DFT results

Calculations on MnPt$_3$Ge (P$\bar{1}$) with r²SCAN yield a Mn 3d partial density of states at the Fermi level per eV per Mn atom of 0.17, a Pt 5d partial density of states at the Fermi level per eV per Pt atom of 0.22, a Ge 4s partial density of states at the Fermi level per eV per Ge atom of 0.074 and a Ge 4p partial density of states at the Fermi level per eV per Ge atom of 0.20. Calculations on sulvanite-type Cu$_3$TaTe$_4$ with r²SCAN+rVV10 yield a cell volume per atom of 25.7 Å³/atom. With r²SCAN, we obtain for Y$_3$AgSiS$_7$ (P6$_3$) a F$_{vib}$(50 K) of 40 meV atom⁻¹, a F$_{vib}$(100 K) of 37 meV atom⁻¹, a F$_{vib}$(200 K) of 22 meV atom⁻¹, a F$_{vib}$(298 K) of -4 meV atom⁻¹, a F$_{vib}$(600 K) of -123 meV atom⁻¹ and a F$_{vib}$(1000 K) of -340 meV atom⁻¹. Calculations on delafossite ScAgO$_2$ with HSE yield a calculated minimum direct band gap of 4.192 eV. Calculations on the InGaSb$_2$ (100) [zincblende (110)]/KPrTe$_2$ (10$\bar{1}$4) interface with r²SCAN+rVV10 with HSE06 band edges (remark: 4f levels left out) yield a band offset VBM(InGaSb$_2$) − VBM(KPrTe$_2$) of 0.90 eV and a band offset CBM(InGaSb$_2$) − CBM(KPrTe$_2$) of -0.59 eV. With HSE, we obtain for AgCuGa$_2$Te$_2$S$_2$ (C2) (temperature: 300) a BTE-calculated κ$_{latt}$ in the direction of easiest heat flow at 300 K (DFT-HSE06) of 1.50 W m⁻¹ K⁻¹, a direction-averaged LTC in the isotopically pure limit at 300 K (phonon BTE at the HSE06 level) of 1.31 W m⁻¹ K⁻¹, a 4-phonon scattering normalised by total scattering for heat-transporting modes at 300 K (phonon Boltzmann equation, HSE06 hybrid DFT) of 18.7 %, a HSE06 BTE mean free path Λ$_{50}$ at 50% thermal conductivity accumulation at 300 K of 43.9 nm, a κ$_L$ along a at 300 K (HSE06, BTE) of 1.18 W m⁻¹ K⁻¹ and a lattice thermal conductivity along the b axis at 300 K from the Boltzmann transport equation with HSE06 of 1.24 W m⁻¹ K⁻¹. With r²SCAN, we obtain for the (110) surface plane of Ca$_2$ZrO$_4$ (Pbam) (Ca termination above O) an occupied surface-state level above the bulk VBM of 0.14 eV, an E$_{CBM}$ − E$_{SS}$ (lowest unoccupied surface state) of 1.44 eV and an azimuthally averaged tensile surface stress of -0.5 N/m. Calculations on ScHfCr$_4$ (F222) with r²SCAN + SOC yield an anisotropy constant K of 2.33 MJ/m³ and an E$_{MAE}$ of 0.37 meV per magnetic atom. With r²SCAN+rVV10, we obtain for Si (110) on top of BaAu$_2$O$_4$ (112) an interfacial work of separation of 4.33 J m-2, a d$_{min}$ (film–substrate) of 1.60 Å and an interface dipole barrier of -0.644 eV. With AMSET without the carriers' screening of phonons (r²SCAN's bands fitted to HSE06's, with spin-orbit coupling), we obtain for chalcopyrite MgSnSb$_2$ (temperature: 600, bands: hse06, carriers: holes, doping: 19) an AMSET thermopower at 600 K for 10¹⁹ cm⁻³ hole doping of 339 μV/K, an AMSET power factor S²σ at optimal hole doping at 600 K of 26.9 μW/(cm K²), a p-type PF_max (AMSET, best axis, 600 K) of 27.0 μW/(cm K²), a ratio of the maximum p-type power factor along the best axis to the worst-axis power factor at the same carrier concentration (AMSET, 600 K) of 1.0 and a maximum p-type thermoelectric figure of merit at 600 K (assumed κ$_L$) of 0.92. With r²SCAN, we obtain for Y$_3$CuGa$_3$Sn$_2$ (P$\bar{6}$2m) a second-order elastic constant C$_{11}$ of 109 GPa, a second-order elastic constant C$_{12}$ of 55.0 GPa, a second-order elastic constant C$_{13}$ of 48.3 GPa, a second-order elastic constant C$_{33}$ of 144 GPa and a second-order elastic constant C$_{44}$ of 51.9 GPa. Calculations on Ta3Mn2Rh (P4/mmm) with r²SCAN yield a Ta 5d partial density of states at the Fermi level per eV per Ta atom of 0.57, a Mn 3d partial density of states at the Fermi level per eV per Mn atom of 0.40 and a Rh 4d partial density of states at the Fermi level per eV per Rh atom of 0.61. Calculations on B2 MnPd (Pm$\bar{3}$m) (-3% biaxial strain in the (111) plane) with PBEsol+DMFT (remark: not the ground state) yield a max. long-lived d moment (PM state) of 3.882 μ_B and a largest instantaneous d-shell moment m$_{inst}$ of 3.970 μ_B. With r²SCAN, we obtain for TiAl (Cmcm) a bulk modulus K of 122 GPa. When TiAl (γ, P4/mmm) is measured, the bulk modulus is 110 GPa (298 K). With r²SCAN+rVV10 with HSE06 band edges, we obtain for the N$_{\mathrm{Se}}$ defect in BaYCuSe$_3$ (Cmcm) (site 4c at 0 0.93 0.25) (remark: further charges may be stable) a (-/0) level relative to the valence band maximum of 0.40 eV and a (-/0) level's depth below the conduction band minimum of 1.38 eV. Calculations on cubic BaF2 (Fm-3m) with r²SCAN yield a calculated density of 4.90 g/cc, a ΔE vs. competing phases of -848 meV atom⁻¹ and an atomization energy per atom of 5.45 eV per atom. Experiment gives it a density of 4.89 g/cm³ (fluorite, single crystal) and a cohesive energy of 1533 kJ/mol (atomization energy of the solid). Calculations on the (100) surface of Ba3Zn5In2O11 (F-43m) (ending in half a plane of Zn over Ba) with r²SCAN yield an E$_{CBM}$ − E$_{SS}$ (lowest unoccupied surface state) of 0.21 eV and an azimuthally averaged tensile surface stress of 0.1 N/m. With HISS, we obtain for NaO$_3$ (P2$_1$) (remark: doubtful: it relaxed to a cell whose proportions differ from the given one's by over 8%; without LO-TO splitting) an ω$_{max}$(Γ) of 1197 cm^-1. Calculations on migration of the B interstitial in wurtzite BeO (-1 charge state) with HSE (remark: this method missed its lab check) yield a migration energy within the (0 0 1) plane of 0.78 eV. With r²SCAN, we obtain for Co$_4$NiPt$_4$ (I4/mmm) a Co–Co nearest-neighbor distance of 2.41 Å and a shortest Ni–Pt bond length of 2.63 Å. Calculations on Sc$_4$Ni$_2$PdIn (R$\bar{3}$m) with r²SCAN yield an unscreened intraband plasma energy of 4.05 eV, a smallest principal value of unscreened ħω_p of 3.71 eV, a lowest plasmon energy ħω_pl of 12.95 eV, a solar absorptance at zero transmittance of 43 %, a VLT (10 nm film) of 35 % and a spectral extent of optical hyperbolicity of 0.00 eV. With PET-MAD-S 1.6 (machine-learned potential), we obtain for Cs2KBr3 (P-3m1) (remark: without LO-TO splitting) an ω$_{max}$(Γ) of 128 cm^-1. With GGA-PBEsol, we obtain for NiCu$_6$Zn (P4/mmm) (remark: without LO-TO splitting) an ω$_{max}$(Γ) of 260 cm^-1. Calculations on C17H13BrN4O2 (P-1) with r²SCAN+rVV10 yield an effective electron mass at 19° to the c direction of 2.4 m_e, a conduction-band effective mass at 18° from [1$\bar{1}$0] of 7.2 m_e and a m$_n$* at 16° to the bc-plane normal of 14 m_e. Calculations on Ca$_2$Pt$_3$Al$_9$ (Cmcm) with r²SCAN yield an imaginary part of the interband dielectric function at 3 eV of 23 and an imaginary part of the interband dielectric function at 5 eV of 7.2. With r²SCAN, we obtain for Pb$_2$PtNpO$_6$ (C2/m) a Np-projected spin moment magnitude from a calculation with spin-orbit coupling of 0.88 μ_B. With r²SCAN, we obtain for La$_2$YPt$_4$Ga$_3$ (P$\bar{4}$m2) a spectral extent of optical hyperbolicity of 0.00 eV and a mean imaginary dielectric constant ε₂ due to interband transitions at wavelengths of 800 to 2500 nm of 35. With r²SCAN, we obtain for RhAs$_2$ (Pnnm) a ⟨q$_{Bader}$⟩(Rh) of -0.13 e and a ⟨q$_{Bader}$⟩(As) of 0.06 e. With r²SCAN+rVV10, we obtain for SrAu2As4 (Fddd) a size of the As NMR quadrupolar coupling C$_Q$ of 137 MHz and a highest NQR transition frequency for As of 70.7 MHz. With r²SCAN+rVV10, we obtain for BaLa$_2$In$_2$Se$_7$ (Pbam) an EFG tensor eigenvalue V$_{zz}$ for Ba of 1.09 ×10²¹ V/m², a Ba quadrupolar asymmetry parameter η$_Q$ of 0.16, a size of the Ba NMR quadrupolar coupling C$_Q$ of 6.21 MHz, a highest NQR transition frequency for Ba of 3.12 MHz, an EFG tensor eigenvalue V$_{zz}$ for La of -7.25 ×10²¹ V/m² and a La quadrupolar asymmetry parameter η$_Q$ of 0.77. With GGA-PBEsol, we obtain for In6AlP4As3 (R3m) (remark: without LO-TO splitting) an ω$_{max}$(Γ) of 360 cm^-1. Calculations on the Sm$_{\mathrm{Cd}}$ defect in MgCdSi$_2$As$_4$ (I$\bar{4}$) with HSE (remark: 4f levels left out) yield a (0/+) level relative to the valence band maximum of 1.72 eV and a (0/+) level's depth below the conduction band minimum of 0.16 eV.